Simulation summary

Nd2CaNS2 (P-3m1, trigonal); DFT (r2SCAN); imaginary part of the interband dielectric function averaged over 800–2500 nm 2.8; average C_abs/V of a small sphere in water (λ = 700–1350 nm) 18.2 μm² per μm³; average C_abs/V of a small sphere in water (λ = 400–700 nm) 13.4 μm² per μm³
InZn2Ca6 (P-62m, hexagonal); r²SCAN+rVV10; imaginary part of the interband dielectric function averaged over 800–2500 nm 37.3; average C_abs/V of a small sphere in water (λ = 700–1350 nm) 5.9 μm² per μm³; average C_abs/V of a small sphere in water (λ = 400–700 nm) 36.4 μm² per μm³